Calculated properties

Compound & Space group & Functional & α$_e$ & Stabilisation energy of the electron polaron [meV] & Electron polaron effective mass [m_0] & Fröhlich coupling constant α for holes & Hole polaron stabilization energy [meV] \\
\hline
potassium palladium selenide (K$_2$Pd$_3$Se$_4$) & Fddd, No. 70 & r²SCAN+rVV10 and r²SCAN & 1.07 & 15 & 0.81 & 1.52 & 22 \\